LiNiRhAs [P4/nmm]
functional: DFT-r2SCAN
magnetic moment: 0.00 μB per formula unit

AuFeC2O6 [R-3]
functional: WC
remark: not the ground state
net magnetic moment: 4.78 μB/formula unit

Ga(CO3)F [C222_1]
functional: r2SCAN+rVV10
net magnetisation per formula unit: 0.00 μ_B

KZnSb [P6_3/mmc]
functional: DFT-PBE
net magnetic moment: 0.00 μB/formula unit

FeSbO4 [I4_1md]
functional: MVS
total magnetization: 0.00 μB per formula unit

YCo2Mg3 [P6/mmm]
functional: HSE03
remark: another spin order may be lower
total magnetic moment per formula unit: 3.38 μB

Ba23HgSb8(BO3)8 [Cm]
functional: HSEsol
net magnetic moment: 0.00 μB/formula unit

VRe3Ru2 [P-62m]
functional: DFT-r2SCAN
magnetic moment per formula unit: 1.11 μB

CsKHg2F6 [Fm-3m]
functional: DFT-r2SCAN
net magnetic moment: 0.00 μB/formula unit

WNi3P5 [Imm2]
functional: r2SCAN+rVV10
net magnetisation per formula unit: 0.00 μ_B

Mn5Co6Ge [Immm]
functional: DFT-r2SCAN
total magnetic moment per formula unit: 21.0 μB

Mn3In2Te3O18 [R32]
functional: DFT-r2SCAN
remark: the magnetic order is undecided
net moment: 3.00 μB/formula unit